Simulation summary

Crystal & Space group & Functional & Magnetic moment per formula unit [μB] \\
\hline
MgFeGa & P4/nmm & DFT (r2SCAN) & 0.00 \\